Computed values

TiMnO3 (R3c) was studied in DFT (PBEsol) (remark: not the ground state), where its unit cell volume (hexagonal axes, Z = 6) equals 315.2 Å³. Within DFT (r2SCAN), Ca2BN2Br (R-3m) is found to have a cell volume V (hexagonal axes, 18 atoms) of 333.4 Å³ and a volume per atom of 18.52 Å³. Within DFT (r2SCAN), ScNi2 (Fd-3m) is found to have a unit cell volume of 321.1 Å³, a number of atoms in the cell of 24 and a volume per atom of 13.38 Å³. GeSiC (P3m1) was studied in PET-OMat-S (machine-learned potential), where its conventional cell volume (Z = 2) equals 85.59 Å³. vanadium monoxide (VO) (F4̄3m) was studied in DFT (r2SCAN) (remark: not the ground state), where its volume of the conventional unit cell equals 95.82 Å³ and its number of formula units Z equals 4. Within DFT (LDA), cubic Laves phase GdRh₂ is found to have a volume of the conventional unit cell of 404.2 Å³, a number of atoms in the cell of 24 and a volume per atom of 16.84 Å³. Zr₂Ga (I4/mcm) was studied in PET-MAD (a learned potential that was trained on r²SCAN), at its own relaxed structure and not DFT's, where its unit cell volume (12 atoms) equals 246.8 Å³. CaBeAsH (P3m1) was studied in SevenNet-0 (machine-learned potential), where its unit cell volume equals 60.28 Å³ and its number of atoms in the cell equals 4. InNiF₆ (R3̄) was studied in PET-OMat-S (machine-learned potential), where its conventional cell volume (hexagonal axes, Z = 3) equals 327.0 Å³ and its volume per atom equals 13.63 Å³. GeSi9 (R3m) was studied in GFN1-xTB (tight binding), where its conventional cell volume (hexagonal axes) equals 665.5 Å³ and its number of formula units Z equals 3. GaAlO₃ (R3c) was studied in SevenNet-0 (machine-learned potential), where its unit cell volume (hexagonal axes) equals 280.6 Å³, its number of atoms in the cell equals 30 and its volume per atom equals 9.352 Å³. YScAl₂N₄ (Pmm2) was studied in PET-MAD-S 1.6 (machine-learned potential), where its unit cell volume (8 atoms) equals 85.96 Å³.